Calculated properties

Compound & Space group & Functional & Result \\
\hline
Ni₂SnSe₃ & R3̄m & r²SCAN+rVV10 & distance to the convex hull 94 meV atom⁻¹; E_coh 3.87 eV per atom; electronic DOS g(EF) 0.42 per eV per atom; unenhanced Sommerfeld coefficient γ 5.94 mJ/(mol K²); crystal density 6.80 g cm⁻³; energy of formation including the spin-orbit interaction -0.302 eV per atom \\
La₂Mg₅ & Ibam & r2SCAN & distance to the convex hull 91 meV atom⁻¹; E_coh 2.41 eV per atom; electronic DOS g(EF) 0.49 per eV per atom; unenhanced Sommerfeld coefficient γ 7.98 mJ/(mol K²); crystal density 3.32 g cm⁻³ \\
Ca3Zn4Si4 & Immm & r2SCAN & distance to the convex hull 41 meV atom⁻¹; E_coh 3.21 eV per atom; electronic DOS g(EF) 0.14 per eV per atom; unenhanced Sommerfeld coefficient γ 3.7 mJ/(mol K²); crystal density 4.00 g cm⁻³ \\
YThB₅ & Pnma & r²SCAN, quasi-harmonic to first order, at constant pressure, with the electrons' part, if any & heat capacity at constant pressure at room temperature (r2SCAN) 116.9 J/(mol K) \\
Mg3CdTe4 & P-43m & r²SCAN+rVV10 & heat capacity at constant volume (50 K) 82.4 J/(mol K); heat capacity at constant volume (100 K) 136.8 J/(mol K); heat capacity at constant volume (200 K) 177.6 J/(mol K); heat capacity at constant volume (298 K) 188.8 J/(mol K); heat capacity at constant volume (600 K) 196.8 J/(mol K); heat capacity at constant volume (1000 K) 198.4 J/(mol K) \\
MnFeB2 & P21/m & r2SCAN & distance to the convex hull 23 meV atom⁻¹; E_coh 5.43 eV per atom; electronic DOS g(EF) 0.41 per eV per atom; unenhanced Sommerfeld coefficient γ 3.84 mJ/(mol K²); crystal density 6.67 g cm⁻³ \\
Mg₂Ir₂Al₃ & C2/m & r2SCAN & distance to the convex hull 53 meV atom⁻¹; E_coh 4.71 eV per atom; electronic DOS g(EF) 0.38 per eV per atom; unenhanced Sommerfeld coefficient γ 6.37 mJ/(mol K²); crystal density 7.17 g cm⁻³; energy of formation including the spin-orbit interaction -0.634 eV per atom \\
ordered V₂In₀.₅Ga₀.₅N & P6̄m2 & r2SCAN & distance to the convex hull 65 meV atom⁻¹; E_coh 4.97 eV per atom; electronic DOS g(EF) 0.57 per eV per atom; unenhanced Sommerfeld coefficient γ 5.36 mJ/(mol K²); crystal density 6.82 g cm⁻³ \\
CoAl3 & Cmcm & PBEsol+DMFT & coefficient of the T-linear term in the electronic heat capacity 5.248 mJ/(mol K²) \\
D019 Mn₃Ga & - & r2SCAN & phonon entropy Sph(50 K) 8.8 J/(mol K); phonon entropy Sph(100 K) 38.8 J/(mol K); phonon entropy Sph(200 K) 92.8 J/(mol K); phonon entropy Sph(298 K) 129.2 J/(mol K); phonon entropy Sph(600 K) 196.8 J/(mol K); phonon entropy Sph(1000 K) 247.2 J/(mol K) \\
Yb₇Au₃ & P6₃mc & r2SCAN & distance to the convex hull 0.0 meV atom⁻¹; E_coh 3.10 eV per atom; electronic DOS g(EF) 0.83 per eV per atom; unenhanced Sommerfeld coefficient γ 19.7 mJ/(mol K²); crystal density 10.53 g cm⁻³; energy of formation including the spin-orbit interaction -0.680 eV per atom \\
Rb₆HgO₂ & P3̄1m & r²SCAN+rVV10 & distance to the convex hull 54 meV atom⁻¹; E_coh 2.02 eV per atom; electronic DOS g(EF) 0.43 per eV per atom; unenhanced Sommerfeld coefficient γ 9.09 mJ/(mol K²); crystal density 3.37 g cm⁻³; energy of formation including the spin-orbit interaction -0.757 eV per atom \\